First-principles data

Calculations on NiCuSi (P2$_{1}$/m) with DFT-r2SCAN yield an interband ε2 (3 eV) of 10 and an interband ε2 (5 eV) of 9.2.

Calculations on Ca5Pd2Sb (I4/mcm) with DFT-r2SCAN yield an interband ε2 (3 eV) of 8.3 and an interband ε2 (5 eV) of 4.5.

With r²SCAN+rVV10, we obtain for AgPbBr$_{4}$ (P2$_{1}$/c) an interband ε2 (0.5 eV) of 5.6, an interband ε2 (0.75 eV) of 6.7, an interband ε2 (1 eV) of 5.2, an interband ε2 (1.25 eV) of 4.9, an interband ε2 (1.5 eV) of 3.0 and an interband ε2 (2 eV) of 1.8.

With DFT-r2SCAN, we obtain for Zr3NiAu2Al3 (P-62m) an interband ε2 (3 eV) of 13 and an interband ε2 (5 eV) of 8.2.

With DFT-r2SCAN, we obtain for Y2Mg2Ag (I4/mmm) an interband ε2 (0.5 eV) of 56, an interband ε2 (0.75 eV) of 48, an interband ε2 (1 eV) of 40, an interband ε2 (1.25 eV) of 19, an interband ε2 (1.5 eV) of 21 and an interband ε2 (2 eV) of 16.

Calculations on La$_{4}$Y$_{3}$In$_{4}$ (Immm) with DFT-r2SCAN yield an interband ε2 (0.5 eV) of 58, an interband ε2 (0.75 eV) of 38, an interband ε2 (1 eV) of 31, an interband ε2 (1.25 eV) of 30, an interband ε2 (1.5 eV) of 26 and an interband ε2 (2 eV) of 20.

Calculations on Y$_{3}$ZnGa$_{3}$Ge$_{2}$ (P$\bar{6}$2m) with DFT-r2SCAN yield an interband ε2 (3 eV) of 23 and an interband ε2 (5 eV) of 6.2.

Calculations on Hf$_{4}$GeAs (P4/mcc) with DFT-r2SCAN yield an interband ε2 (0.5 eV) of 42, an interband ε2 (0.75 eV) of 28, an interband ε2 (1 eV) of 22, an interband ε2 (1.25 eV) of 22, an interband ε2 (1.5 eV) of 20 and an interband ε2 (2 eV) of 19.

With DFT-r2SCAN, we obtain for SrMgRh (Pnma) an interband ε2 (3 eV) of 9.3 and an interband ε2 (5 eV) of 3.0.

Calculations on LaScGaAl (F$\bar{4}$3m) with DFT-r2SCAN yield an interband ε2 (3 eV) of 15 and an interband ε2 (5 eV) of 3.9.

Calculations on NbFe$_{4}$Al$_{3}$ (P4/mmm) with DFT-r2SCAN yield an interband ε2 (3 eV) of 19 and an interband ε2 (5 eV) of 10.

Calculations on Sc$_{2}$Zn$_{2}$In (P4/mbm) with DFT-r2SCAN yield an interband ε2 (0.5 eV) of 53, an interband ε2 (0.75 eV) of 30, an interband ε2 (1 eV) of 29, an interband ε2 (1.25 eV) of 26, an interband ε2 (1.5 eV) of 24 and an interband ε2 (2 eV) of 19.

Calculations on YNiZnGa$_{2}$ (I$\bar{4}$m2) with DFT-r2SCAN yield an interband ε2 (3 eV) of 11 and an interband ε2 (5 eV) of 11.

Calculations on ScPt$_{5}$Al (P4/mmm) with DFT-r2SCAN yield an interband ε2 (3 eV) of 21 and an interband ε2 (5 eV) of 8.5.

Calculations on Ba3Rh3Sn (Cmcm) with DFT-r2SCAN yield an interband ε2 (3 eV) of 12 and an interband ε2 (5 eV) of 3.8.

With r²SCAN+rVV10, we obtain for Sr4Ge2Bi5 (P2/m) an interband ε2 (0.5 eV) of 52, an interband ε2 (0.75 eV) of 34, an interband ε2 (1 eV) of 25, an interband ε2 (1.25 eV) of 20, an interband ε2 (1.5 eV) of 18 and an interband ε2 (2 eV) of 13.

With DFT-r2SCAN, we obtain for TaMoNi$_{6}$ (Pmm2) an interband ε2 (0.5 eV) of 43, an interband ε2 (0.75 eV) of 41, an interband ε2 (1 eV) of 40, an interband ε2 (1.25 eV) of 42, an interband ε2 (1.5 eV) of 39 and an interband ε2 (2 eV) of 36.

With DFT-r2SCAN, we obtain for Ni3Pd2Ga8 (Cmmm) an interband ε2 (3 eV) of 13 and an interband ε2 (5 eV) of 7.5.

Calculations on Ca$_{2}$LaAl$_{9}$ (R$\bar{3}$m) with DFT-r2SCAN yield an interband ε2 (3 eV) of 17 and an interband ε2 (5 eV) of 4.7.

With DFT-r2SCAN, we obtain for Ni$_{2}$AuSn$_{4}$ (R$\bar{3}$m) an interband ε2 (0.5 eV) of 64, an interband ε2 (0.75 eV) of 33, an interband ε2 (1 eV) of 26, an interband ε2 (1.25 eV) of 28, an interband ε2 (1.5 eV) of 27 and an interband ε2 (2 eV) of 24.

Calculations on Y3NbPt12 (P4/mmm) with DFT-r2SCAN yield an interband ε2 (0.5 eV) of 17, an interband ε2 (0.75 eV) of 17, an interband ε2 (1 eV) of 22, an interband ε2 (1.25 eV) of 30, an interband ε2 (1.5 eV) of 26 and an interband ε2 (2 eV) of 36.

Calculations on Cu2PdTe4 (Imma) with DFT-r2SCAN yield an interband ε2 (0.5 eV) of 82, an interband ε2 (0.75 eV) of 48, an interband ε2 (1 eV) of 34, an interband ε2 (1.25 eV) of 23, an interband ε2 (1.5 eV) of 19 and an interband ε2 (2 eV) of 14.

With DFT-r2SCAN, we obtain for La$_{2}$Rh$_{4}$SnAs$_{3}$ (P$\bar{4}$m2) an interband ε2 (3 eV) of 12 and an interband ε2 (5 eV) of 9.4.

Calculations on CaYAg$_{6}$ (C2/m) with DFT-r2SCAN yield an interband ε2 (3 eV) of 5.3 and an interband ε2 (5 eV) of 5.5.